Calculated properties

Q: What does r2SCAN+rVV10 with HSE06 band edges give for Pnma Sr2Sn(001) on F-43m GaP(100)?
A: The E$_{v}$(film) - E$_{v}$(substrate) is 1.02 eV and the E$_{c}$(film) - E$_{c}$(substrate) is -0.67 eV.

Task: estimate the r2SCAN+rVV10 with HSE06 band edges result for BaSb$_{2}$O$_{6}$(10$\bar{1}$2)/Bi$_{2}$TeO$_{6}$(010).
Answer: E$_{v}$(film) - E$_{v}$(substrate) -0.84 eV and E$_{c}$(film) - E$_{c}$(substrate) 1.06 eV

Task: estimate the r2SCAN+rVV10 with HSE06 band edges result for hexagonal MoS$_{2}$(0001)/rhombohedral InSe(0001).
Answer: E$_{v}$(film) - E$_{v}$(substrate) 0.160 eV and E$_{c}$(film) - E$_{c}$(substrate) 0.482 eV

Q: What does r2SCAN+rVV10 with HSE06 band edges give for Fd-3m Si(100) on P-4m2 InGaP2(112) [zincblende (110)], fit 3?
A: The E$_{v}$(film) - E$_{v}$(substrate) is 0.430 eV and the E$_{c}$(film) - E$_{c}$(substrate) is -0.235 eV.

Task: estimate the r2SCAN+rVV10 with HSE06 band edges result for MgBr$_{2}$(0001)/Ag$_{2}$GeS$_{3}$(110), coincidence cell 2.
Answer: E$_{v}$(film) - E$_{v}$(substrate) -1.65 eV and E$_{c}$(film) - E$_{c}$(substrate) 2.19 eV

Q: What does r2SCAN+rVV10 with HSE06 band edges give for SnSe$_{2}$(0001)/RbYS$_{2}$(11$\bar{2}$0)?
A: The E$_{v}$(film) - E$_{v}$(substrate) is -0.36 eV and the E$_{c}$(film) - E$_{c}$(substrate) is -2.31 eV.

Task: estimate the r2SCAN+rVV10 with HSE06 band edges result for RuAs$_{2}$(010)/CuInSe$_{2}$(103).
Answer: E$_{v}$(film) - E$_{v}$(substrate) -0.366 eV and E$_{c}$(film) - E$_{c}$(substrate) -0.109 eV

Task: estimate the r2SCAN+rVV10 with HSE06 band edges result for F-43m CdSe(110) on F-43m GaSb(110).
Answer: E$_{v}$(film) - E$_{v}$(substrate) -1.42 eV

Q: What does r2SCAN+rVV10 with HSE06 band edges give for BaTe$_{3}$(101)/BeSe(110)?
A: The E$_{v}$(film) - E$_{v}$(substrate) is 0.94 eV and the E$_{c}$(film) - E$_{c}$(substrate) is -1.01 eV.

Q: What does r2SCAN+rVV10 with HSE06 band edges give for cubic CdS(110)/ScAl$_{3}$N$_{4}$(010) [wurtzite (11-20)]?
A: The E$_{v}$(film) - E$_{v}$(substrate) is 0.40 eV and the E$_{c}$(film) - E$_{c}$(substrate) is -2.53 eV.

Task: estimate the r2SCAN+rVV10 with HSE06 band edges result for F-43m AlSb(110) on P3221 SiO2(01-11).
Answer: E$_{v}$(film) - E$_{v}$(substrate) 3.94 eV and E$_{c}$(film) - E$_{c}$(substrate) -2.37 eV

Task: estimate the r2SCAN+rVV10 with HSE06 band edges result for Sr$_{3}$BiN(110)/Lu$_{2}$O$_{3}$(110).
Answer: E$_{v}$(film) - E$_{v}$(substrate) 4.27 eV and E$_{c}$(film) - E$_{c}$(substrate) -0.72 eV

Q: What does r2SCAN+rVV10 with HSE06 band edges give for NaCl(100)/Cu$_{3}$TaSe$_{4}$(110), coincidence cell 3?
A: The E$_{v}$(film) - E$_{v}$(substrate) is -3.55 eV and the E$_{c}$(film) - E$_{c}$(substrate) is 0.741 eV.

Task: estimate the r2SCAN+rVV10 with HSE06 band edges result for RbBr(100)/AgCd$_{2}$GaS$_{4}$(100).
Answer: E$_{v}$(film) - E$_{v}$(substrate) -2.08 eV and E$_{c}$(film) - E$_{c}$(substrate) 1.06 eV

Task: estimate the HSE result for I-42d AgAlSe2(101) on I-42d CuInSe2(101), fit 4 (remark: this method missed its lab check).
Answer: E$_{v}$(film) - E$_{v}$(substrate) -0.67 eV and E$_{c}$(film) - E$_{c}$(substrate) 0.90 eV

Task: estimate the r2SCAN+rVV10 with HSE06 band edges result for SrZnO$_{2}$(001)/InGaO$_{3}$(10$\bar{1}$0), coincidence cell 2.
Answer: E$_{v}$(film) - E$_{v}$(substrate) 0.677 eV and E$_{c}$(film) - E$_{c}$(substrate) 1.24 eV